Simulation summary

compound; space group; functional; result
orthorhombic Sc3NiB7; #63; r²SCAN; "energy above the convex hull 62 meV/atom; atomization energy per atom 6.19 eV atom⁻¹; DOS at E_F 0.30 per eV per atom; unenhanced Sommerfeld coefficient γ 7.9 mJ/(mol K²); ρ_calc 4.15 g/cm3"
rhombohedral Mg2Nb2Ir3; #166; r²SCAN; "energy above the convex hull 53 meV/atom; atomization energy per atom 5.87 eV atom⁻¹; DOS at E_F 0.32 per eV per atom; unenhanced Sommerfeld coefficient γ 5.32 mJ/(mol K²); ρ_calc 10.92 g/cm3; heat of formation with spin-orbit effects included -0.490 eV atom⁻¹"
trigonal Sr2IrZn6; #164; r²SCAN; "energy above the convex hull 71 meV/atom; atomization energy per atom 2.42 eV atom⁻¹; DOS at E_F 0.40 per eV per atom; unenhanced Sommerfeld coefficient γ 8.55 mJ/(mol K²); ρ_calc 7.20 g/cm3; heat of formation with spin-orbit effects included -0.248 eV atom⁻¹"
Rb3CaCe2Se6; C2/m; r²SCAN+rVV10; "energy above the convex hull 0.0 meV/atom; atomization energy per atom 4.40 eV atom⁻¹; DOS at E_F 0.91 per eV per atom; unenhanced Sommerfeld coefficient γ 25.8 mJ/(mol K²); ρ_calc 4.58 g/cm3"